Calculations on Nb$_4$Al$_2$CN (space group P$\bar{3}$m1, no. 164) with r²SCAN yield a lowest zone-center optical phonon frequency (negative if imaginary) of 85.69 cm⁻¹. Calculations on alpha-caesium chloride ((111) plane strained biaxially by +1%) with GGA-PBEsol yield a lowest zone-center optical phonon frequency (negative if imaginary) of 85.78 cm⁻¹, an orientationally averaged electronic relative permittivity ε$_r$,∞ of 2.959, a n$_∞$ (orientational average) of 1.720 and a signed birefringence (n$_ε$ − n$_ω$) of 0.006. Measurements on unstrained CsCl (Pm-3m) find an electronic permittivity of 2.62 (square of refractive index) and a refractive index of 1.61. Calculations on SiGe (space group R$\bar{3}$m, no. 166) (+1% axial strain in the [11$\bar{2}$0] direction) with PET-MAD-S 1.6 (machine-learned potential) yield a lowest zone-center optical phonon frequency (negative if imaginary) of 90.91 cm⁻¹. With EAM (force field), we obtain for MoCoNiCu (space group I$\bar{4}$m2, no. 119) a lowest zone-center optical phonon frequency (negative if imaginary) of 139.4 cm⁻¹. Calculations on B2 IrAl (space group Pm-3m) (-1.5% biaxial strain in the (001) plane, other dimensions held) with GGA-PBEsol yield a lowest zone-center optical phonon frequency (negative if imaginary) of 311.9 cm⁻¹. With r²SCAN, we obtain for LaMgBN (space group P4/nmm, no. 129) a lowest zone-center optical phonon frequency (negative if imaginary) of 94.27 cm⁻¹. With GGA-PBEsol, we obtain for La$_2$S$_3$ (lanthanum(III) sulfide) (space group P$\bar{3}$m1, no. 164) a lowest zone-center optical phonon frequency (negative if imaginary) of 79.85 cm⁻¹, a direction-averaged lattice contribution to the thermal conductivity at room temperature of 2.714 W m-1 K-1, a 300 K lattice thermal conductivity (LTC) transverse to the c axis of 2.375 W m-1 K-1, a lattice contribution to the c-axis thermal conductivity at room temperature of 3.393 W m-1 K-1 and a mean phonon thermal conductivity κ$_{ph}$ at room temperature, excluding phonon-isotope scattering of 2.718 W m-1 K-1. Measurements on La2S3 (γ, Th3P4-defect structure, I-43d) find a thermal conductivity of 2.3 W/(m K). With GGA-PBEsol, we obtain for B2 MgAg ((001) plane strained biaxially by +1.5%) (remark: doubtful: the k-mesh, or the interpolation on it, may be too coarse) a lowest zone-center optical phonon frequency (negative if imaginary) of 202.0 cm⁻¹, a basal-plane resistivity due to electron-phonon scattering at room temperature of 3.916 μΩ·cm, a ρ$_{ph}$(300 K) along c of 3.890 μΩ·cm, a λ of 0.238 and an electronic mean free path at room temperature of 24.75 nm. When unstrained MgAg (Pm-3m) is measured, the resistivity is 4.873 μΩ cm. With r²SCAN, we obtain for RuNbN2 (space group P-6m2) a lowest zone-center optical phonon frequency (negative if imaginary) of -202.7 cm⁻¹. Calculations on TiMo$_3$ (space group P4/mmm, no. 123) with PET-OMat-S (machine-learned potential) yield a lowest zone-center optical phonon frequency (negative if imaginary) of 173.6 cm⁻¹. With GGA-PBEsol, we obtain for AlBN2 (space group R3m) (+0.5% uniaxial strain along [0001]) a lowest zone-center optical phonon frequency (negative if imaginary) of 300.9 cm⁻¹, a direction-averaged lattice contribution to the thermal conductivity at room temperature of 32.77 W m-1 K-1, a 300 K lattice thermal conductivity (LTC) transverse to the c axis of 29.54 W m-1 K-1 and a mean phonon thermal conductivity κ$_{ph}$ at room temperature, excluding phonon-isotope scattering of 33.17 W m-1 K-1. With GGA-PBEsol, we obtain for delta-Pd$_2$Al$_3$ a lowest zone-center optical phonon frequency (negative if imaginary) of 147.1 cm⁻¹.